Q: What does DFT-r2SCAN give for Y4InCBi (Cmcm)?
A: The unit-cell volume is 744.0 Å³ and the number of formula units Z is 4.

Q: What does WC give for pyrochlore Sc2Si2O7 (Fd-3m)?
A: The unit-cell volume (88 atoms) is 804.6 Å³ and the volume per atom is 9.143 Å³.

Q: What does DFT-r2SCAN give for HfZn (Pm-3m)?
A: The unit-cell volume (2 atoms) is 35.26 Å³.

Task: estimate the optB88-vdW result for BaLu2Se3 (P-3m1).
Answer: unit-cell volume 157.7 Å³, number of atoms in the cell 6 and volume per atom 26.29 Å³

Task: estimate the r²SCAN+rVV10 result for ilmenite-type sodium niobium oxide.
Answer: unit-cell volume (hexagonal axes, Z = 6) 378.3 Å³

Task: estimate the DFT-HSE06 result for Li2AgF3 (P-3m1).
Answer: unit-cell volume (Z = 1) 61.06 Å³

Q: What does PET-OMat-S (machine-learned potential) give for YGa2AlN4 (Pm)?
A: The unit-cell volume (8 atoms) is 103.6 Å³.

Q: What does PBE+D3(BJ) give for In2NCl (Pmn21)?
A: The unit-cell volume (Z = 2) is 192.0 Å³ and the volume per atom is 24.00 Å³.

Task: estimate the r²SCAN+D3(BJ) result for Ga2NP (P3m1).
Answer: unit-cell volume 177.6 Å³, number of formula units Z 3 and volume per atom 14.80 Å³

Q: What does r²SCAN+rVV10 give for RbLiTlI3 (P21/m)?
A: The unit-cell volume is 487.7 Å³ and the number of atoms in the cell is 12.

Task: estimate the r²SCAN+D3(BJ) result for In2TeSe (Cm).
Answer: unit-cell volume (24 atoms) 791.0 Å³ and volume per atom 32.96 Å³

Task: estimate the DFT-PBEsol result for SnNb4Ge5 (R3m).
Answer: unit-cell volume (hexagonal axes) 565.2 Å³ and number of formula units Z 3

Q: What does PET-MAD-S 1.6 (machine-learned potential) give for Al2Ga2PSb3 (Amm2)?
A: The unit-cell volume (16 atoms) is 429.4 Å³.

Task: estimate the DFT-r2SCAN result for Sc2PtAl4Ge2 (I4/mmm).
Answer: unit-cell volume 322.1 Å³ and number of formula units Z 2

Task: estimate the DFT-HSE06 result for Pd2S (P63/mmc).
Answer: unit-cell volume (6 atoms) 93.98 Å³

Task: estimate the rVV10 result for SiGeCl4 (Pmn21).
Answer: unit-cell volume 337.0 Å³, number of atoms in the cell 12 and volume per atom 28.08 Å³